Simulation summary

According to r2SCAN+rVV10, Pu<sub>2</sub>SnTe<sub>6</sub>Tl<sub>3</sub> [C2/m] has an energy above hull of 18 meV/atom, a cohesive energy of 3.53 eV/atom, a states at Fermi level of 0.30 per eV per atom, an unenhanced Sommerfeld coefficient of 8.4 mJ/(mol K²), a density of 7.88 g/cm³ and a formation energy with spin-orbit coupling of -0.745 eV/atom.